DFT results

- PbPdF6 [R-3]: r2SCAN+rVV10 net magnetic moment 0.00 μB/formula unit